DFT results

[r2SCAN] La4Co (I4_1/amd, tetragonal): magnetic moment per formula unit = 0.00 μB